## C2SiTa (P6_3mc)
PBEsol results
volume of the conventional unit cell: 97.38 Å³
number of formula units Z: 2

## Yb (Fm-3m)
r2SCAN results
volume of the conventional unit cell: 140.5 Å³
number of atoms in the cell: 4
volume per atom: 35.13 Å³

## La2NiO2 (I4/mmm)
r2SCAN results
remark: doubtful: the cell's symmetry or starting geometry may have kept it from a lower structure
unit cell volume (10 atoms): 169.9 Å³

## witherite (BaCO3)
r2SCAN results
unit-cell volume (20 atoms): 305.2 Å³

## K (Fm-3m)
PBE results
volume of the unit cell: 295.6 Å³
number of atoms in the cell: 4
volume per atom: 73.89 Å³

## Ta5NbC6 (Cmmm)
PBE results
volume of the unit cell (Z = 2): 269.1 Å³

## Au4SbSn (P4mm)
r2SCAN results
conventional cell volume: 125.0 Å³
number of atoms in the cell: 6

## Co3Fe4Pd (P4/mmm)
EAM (force field) results
remark: doubtful: it relaxed to a cell whose proportions differ from the given one's by over 8%
unit cell volume (8 atoms): 94.36 Å³

## AuLa2Ni4P3 (P-4m2)
r2SCAN results
unit cell volume: 161.5 Å³
number of atoms in the cell: 10

## Be2Cd2SSe3 (P3m1)
r2SCAN results
unit cell volume: 175.3 Å³
number of formula units Z: 1

## Al4In2S3Se3 (Cm)
rVV10 results
unit cell volume (Z = 2): 616.5 Å³

## AlBaF2GaO3 (P-62c)
PBEsol results
volume of the conventional unit cell: 207.8 Å³
number of atoms in the cell: 16

## LaPt2Si2 (I4/mmm)
PBEsol results
unit-cell volume (Z = 2): 179.0 Å³

## MgNb3O5 (P-1)
r²SCAN+U results
unit cell volume (Z = 2): 230.4 Å³

## GeSi4C5 (I-4)
r2SCAN results
cell volume V: 212.6 Å³
number of formula units Z: 2
volume per atom: 10.63 Å³

## CaCuSn (P4/nmm)
r2SCAN results
conventional cell volume: 139.3 Å³
number of atoms in the cell: 6

## InTe (C2/m)
PET-OMat-S+D3(BJ) (machine-learned potential) results
unit cell volume: 243.8 Å³
number of formula units Z: 4

## MgPd3 (I4/mmm)
r2SCAN results
volume of the unit cell (8 atoms): 121.9 Å³
volume per atom: 15.24 Å³

## GdMn3O8Sr2 (P4/mmm)
PBE+U results
conventional cell volume (14 atoms): 180.9 Å³

## BF4Ga (Pbcn)
r²SCAN+rVV10 results
unit cell volume: 329.5 Å³
number of atoms in the cell: 24

## MgNb2Ti (P6_3/mmc)
r2SCAN results
unit cell volume (Z = 2): 148.9 Å³

## PdPtS2Se2 (P-1)
PBE results
remark: doubtful: it relaxed to a cell whose proportions differ from the given one's by over 8%
volume of the conventional unit cell (Z = 2): 286.4 Å³
volume per atom: 23.86 Å³

## Ge2LiRb (Imm2)
PET-MAD-S 1.6 (machine-learned potential) results
cell volume V: 330.3 Å³
number of atoms in the cell: 8

## orthorhombic MnO3Tm
r²SCAN+U results
cell volume (Z = 4): 220.2 Å³

## MgCd4O5 (R3m)
LDA results
unit cell volume (hexagonal axes): 448.9 Å³
number of formula units Z: 3
volume per atom: 14.96 Å³

## MnYZn11 (C2/m)
r2SCAN results
unit cell volume: 396.5 Å³
number of formula units Z: 2

## CHfTa (R-3m)
rev-vdW-DF2 results
volume of the unit cell (hexagonal axes): 267.7 Å³
number of formula units Z: 6

## LaFe2C2 (I4/mmm)
PBEsol results
unit cell volume: 120.1 Å³
number of atoms in the cell: 10

## B33 HfPt (Cmcm)
r²SCAN0 results
unit cell volume (8 atoms): 147.8 Å³

## Ba2O5Sc2 (C2/m)
MACE-MPA-0 (machine-learned potential) results
unit cell volume: 309.0 Å³
number of formula units Z: 2

## Rb3S6U2Y (C2/m)
r²SCAN+rVV10 results
unit-cell volume: 673.7 Å³
number of formula units Z: 2

## Nb12Zn3Sn (Pmmm)
r2SCAN results
conventional cell volume (16 atoms): 279.7 Å³